When KCa2PuO6 (R3) is calculated with r2SCAN, the energy above hull (E_hull) is 28 meV/atom, the cohesive energy per atom is 5.27 eV per atom, the ρ_calc is 4.85 g/cm³ and the heat of formation with spin-orbit effects included is -2.808 eV per atom. When triclinic C12H11ClO4S (P-1, #2) is calculated with r2SCAN+rVV10, the energy above hull (E_hull) is 266 meV/atom, the cohesive energy per atom is 4.88 eV per atom and the ρ_calc is 1.60 g/cm³.